[r2SCAN+U (on a learned potential's structures, which DFT didn't relax again where its forces were small, with any size correction from that potential's own relaxations)] SrBi3Fe3TiO12 (R3): migration barrier for interstitial Cu along the easiest path = 0.997 eV